With PET-OMat-S (machine-learned potential), we obtain for orthorhombic NaLiS (space group #44) a mixing enthalpy with respect to Fm-3m Li2S and Fm-3m Na2S of 75.28 meV atom⁻¹.